wurtzite-derived Zn$_{2}$PN$_{3}$, electron carriers / PBEsol on HSE06 bands (remark: Along at least one direction, the mobility isn't converged) / carrier drift mobility in the a direction at 300 K 300 cm² V⁻¹ s⁻¹ / μ$_{drift}$ (∥ b, 300 K) 360 cm² V⁻¹ s⁻¹ / c-axis drift mobility (300 K) 330 cm² V⁻¹ s⁻¹